rVV10 run on Bi2SSeI2 (Pm), sheet, 1 layer finished: cleavage energy Ecl = 0.3 J m⁻²
r2SCAN+D3(BJ) run on trigonal PtSSe (P-3m1, No. 164), two-dimensional crystal, 4 layers finished: cleavage energy Ecl = 0.5 J m⁻²
r2SCAN+rVV10 run on orthorhombic Si2Se (Cmcm, No. 63), two-dimensional crystal, 1 layer finished: cleavage energy Ecl = 0.3 J m⁻²
HSE06+D3 run on monoclinic ScBr2I (C2/m, No. 12), two-dimensional crystal, 1 layer finished: cleavage energy Ecl = 0.1 J m⁻²
rVV10 run on MgSnAt4 (C2/m), sheet, 1 layer finished: cleavage energy Ecl = 0.3 J m⁻²
rVV10 run on monoclinic HfZrS2Se2 (P2_1/m, No. 11), two-dimensional crystal, 2 layers finished: cleavage energy Ecl = 0.4 J m⁻²
rVV10 run on monoclinic Mo2SeTe3 (P2/m, No. 10), two-dimensional crystal, 4 layers finished: cleavage energy Ecl = 0.5 J m⁻²
rVV10 run on monoclinic ZrSn3S7Se (Pm, No. 6), two-dimensional crystal, 2 layers finished: cleavage energy Ecl = 0.4 J m⁻²